formula & symmetry & system & theory & calculated band gap [eV] \\
\hline
Hf(CN2)2 & Pbcn & - & DFT-HSE06 & 3.86 \\
C$_5$H$_{11}$IN$_2$OS & P$\bar{1}$ & - & DFT-HSE06 & 4.56 \\
Ag$_2$CaPbBr$_6$ & R3 & at the lattice parameters of Na$_2$CaPbBr$_6$ & DFT-HSE06 & 3.94 \\
RbScF$_4$ & Cmcm & - & DFT-HSE06 & 8.54 \\